First-principles data

## Zr5Sn3 (P63/mcm)
r2SCAN results
unit-cell volume (16 atoms): 364.5 Å³

## MoTiY2CSi2 (P1)
PBEsol results
unit cell volume (Z = 3): 365.7 Å³

## VLaO2S (P4/mmm)
PBE results
remark: not the ground state
cell volume V: 74.09 Å³
number of atoms in the cell: 5

## L21 GaHfPd2
MS2 results
unit cell volume: 254.6 Å³
number of atoms in the cell: 16
volume per atom: 15.91 Å³

## AlGa2Bi2N5 (I-4m2)
PBE results
cell volume (20 atoms): 302.1 Å³

## thorium nitride bromide (P4/nmm)
PBEsol results
remark: doubtful: it relaxed to a cell whose proportions differ from the given one's by over 8%
unit cell volume (6 atoms): 123.6 Å³

## TiNpRbO5 (C2/c)
r2SCAN results
unit cell volume (Z = 4): 540.8 Å³

## Sc6AsP2Sb3 (C2/m)
PBEsol results
cell volume V: 512.2 Å³
number of atoms in the cell: 24

## Zn3MgLa4 (Im-3m)
PET-MAD-S 1.6 (machine-learned potential) results
volume of the conventional unit cell: 439.8 Å³
number of formula units Z: 2

## Al2Au2S2TeSe (P1)
PET-OMAD-S (machine-learned potential) results
unit cell volume: 185.6 Å³
number of atoms in the cell: 8

## Ga5AgCu3 (I-4m2)
PET-OMAD-S (machine-learned potential) results
conventional cell volume (Z = 2): 288.6 Å³
volume per atom: 16.03 Å³

## Hf2N2O (P21/m)
HSE06 results
unit cell volume (10 atoms): 124.5 Å³